[r²SCAN] antifluorite Mg2Pb: volume of the conventional unit cell (Z = 4) = 318.4 Å³
[SevenNet-l3i5 (machine-learned potential)] ZrHf4Co in P4/mmm: conventional cell volume (Z = 1) = 120.6 Å³, volume per atom = 20.10 Å³
[revPBE] Ag3W in Fm-3m: cell volume (16 atoms) = 278.0 Å³
[r²SCAN] InGa2Sb3 in Pmm2: volume of the unit cell = 370.5 Å³, number of atoms in the cell = 12, volume per atom = 30.87 Å³
[GGA-PBE] AlSbP2Cl2 in P2/m: cell volume V = 138.4 Å³, number of formula units Z = 1
[GGA-PBEsol] Sn2Te5 in C2/m: unit cell volume = 463.3 Å³, number of atoms in the cell = 14
[HSEsol] Pb in I4/mmm: conventional cell volume = 59.22 Å³, number of atoms in the cell = 2
[r2SCAN+rVV10] TlInBrCl in P2_1/m: unit cell volume (Z = 2) = 243.4 Å³
[GGA-PBE] ZrSnO4 in I4_1/amd: cell volume V (24 atoms) = 324.3 Å³, volume per atom = 13.51 Å³
[SevenNet-l3i5 (machine-learned potential)] YWN3 in P2_1/m: cell volume V = 154.8 Å³, number of formula units Z = 2
[GGA-PBEsol] CoPtNi6Si8 in Pm: unit-cell volume = 194.7 Å³, number of formula units Z = 1, volume per atom = 12.17 Å³
[GGA-PBEsol] Y2ScInN4 in C2/m: unit cell volume = 209.1 Å³, number of formula units Z = 2
[GGA-PBEsol] CoNi3Si8 in Pmmm: unit cell volume = 153.6 Å³, number of formula units Z = 1, volume per atom = 12.80 Å³
[SCAN+rVV10] PdNi2Sn in P4/mmm: conventional cell volume (4 atoms) = 54.14 Å³, volume per atom = 13.54 Å³
[SOGGA] Cd2GeSiSb4 in I-4: unit-cell volume = 481.2 Å³, number of formula units Z = 2, volume per atom = 30.07 Å³
[SOGGA] HfTiSi in Fmmm: unit cell volume (Z = 8) = 398.1 Å³, volume per atom = 16.59 Å³
[PBE0] O'3-NaNiO2 in C2/m: volume of the conventional unit cell (8 atoms) = 78.24 Å³
[DFT-LDA] CsAgO in I4/mmm: conventional cell volume (Z = 8) = 604.4 Å³
[GGA-PBE] ReMoWSe9 in P3m1: unit cell volume = 370.4 Å³, number of atoms in the cell = 12, volume per atom = 30.87 Å³
[GGA-PBEsol] MgCd2TeS2 in Cc (remark: doubtful: it relaxed to a cell whose proportions differ from the given one's by over 8%): volume of the unit cell = 644.4 Å³, number of atoms in the cell = 24
[r²SCAN] Cu5Au6In in P2/m: unit cell volume = 184.0 Å³, number of atoms in the cell = 12, volume per atom = 15.33 Å³
[r²SCAN] CsCuMgTe2 in Cmme: volume of the unit cell (Z = 4) = 640.8 Å³, volume per atom = 32.04 Å³
[PET-MAD-S 1.6 (machine-learned potential)] HfTaVC2 in C2: unit cell volume = 128.9 Å³, number of formula units Z = 2
[r²SCAN] Ca2Re3O12 in C2/c: volume of the unit cell = 967.6 Å³, number of atoms in the cell = 68, volume per atom = 14.23 Å³
[GGA-PBEsol] RbLiWO4 in I-4: unit cell volume = 259.9 Å³, number of formula units Z = 2, volume per atom = 18.57 Å³
[r2SCAN+rVV10] NiAs-type RhBi in P6_3/mmc: cell volume (4 atoms) = 82.96 Å³
[r2SCAN+U] pyrochlore Tl2Mn2O7: cell volume V (Z = 8) = 975.9 Å³, volume per atom = 11.09 Å³
[r²SCAN] SrPd2Ga2 in I4/mmm: unit cell volume = 201.9 Å³, number of formula units Z = 2, volume per atom = 20.19 Å³
[r²SCAN] LaLuTeSe2 in Cmcm: unit-cell volume = 585.2 Å³, number of atoms in the cell = 20
[r2SCAN+rVV10] LiBiSnCl6 in P-31c: unit cell volume = 477.9 Å³, number of atoms in the cell = 18
[GGA-PBEsol] Pb2GeHgTe4 in Cmmm: volume of the unit cell = 482.2 Å³, number of formula units Z = 2, volume per atom = 30.14 Å³
[MACE-MPA-0 (machine-learned potential)] NbPt3Al2 in P4/mmm: cell volume V (Z = 1) = 90.02 Å³